DFT results

| crystal | space group | method | result |
|---|---|---|---|
| monoclinic AgBiHgS3 | No. 9 | r2SCAN+rVV10 | cell volume 552.5 Å³; number of atoms in the cell 24; volume per atom 23.02 Å³ |
| cubic PtAg3 | No. 221 | PBEsol | volume of the unit cell (Z = 1) 64.34 Å³ |
| γ-TiH | No. 131 | LDA | cell volume 37.68 Å³; number of atoms in the cell 4 |
| hexagonal Cu3Sn | No. 194 | PBEsol | unit cell volume (Z = 2) 110.8 Å³; volume per atom 13.85 Å³ |
| rhombohedral SbAlSe2Te | No. 160 | SevenNet-l3i5+D3(BJ) (machine-learned potential) | volume of the conventional unit cell (hexagonal axes) 373.4 Å³; number of formula units Z 3 |
| monoclinic CaHfSi2O7 | No. 5 | r2SCAN | unit cell volume (22 atoms) 270.7 Å³ |
| hexagonal Nb5N6 | No. 193 | PET-OMat-S (machine-learned potential) | conventional cell volume (Z = 2) 250.6 Å³; volume per atom 11.39 Å³ |
| Zr6Al2GaC3 | C2/m | PBEsol | unit-cell volume 402.5 Å³; number of formula units Z 2 |